Calculated properties

[DFT-r2SCAN] V2CrTl2Se6 in C2/m, no. 12: E_hull = 37 meV per atom, cohesion energy = 3.70 eV per atom, electronic DOS g(E_F) = 0.27 per eV per atom, γ_band = 7.0 mJ/(mol K²), density ρ = 6.41 g/cm³, SOC-corrected formation energy = -0.752 eV per atom
[DFT-r2SCAN] ScAu4 in I4/m: 50 K vibrational entropy = 38.5 J/(mol K), 100 K vibrational entropy = 96.0 J/(mol K), 200 K vibrational entropy = 172.0 J/(mol K), 298 K vibrational entropy = 219.5 J/(mol K), 600 K vibrational entropy = 305.5 J/(mol K), 1000 K vibrational entropy = 369.0 J/(mol K)
[DFT-r2SCAN] Rh2RuFe in I4/mmm, no. 139: E_hull = 105 meV per atom, cohesion energy = 5.48 eV per atom, electronic DOS g(E_F) = 0.93 per eV per atom, γ_band = 8.80 mJ/(mol K²), density ρ = 11.27 g/cm³
[DFT-r2SCAN] Ga4Pd2Mg3 in C2/m, no. 12: E_hull = 26 meV per atom, cohesion energy = 3.18 eV per atom, electronic DOS g(E_F) = 0.24 per eV per atom, γ_band = 5.13 mJ/(mol K²), density ρ = 6.17 g/cm³